Computed values

Bi3CmO6 in R3 was studied in DFT (r2SCAN), where its net moment equals 7 μB per formula unit and its magnetisation equals 0.50 T.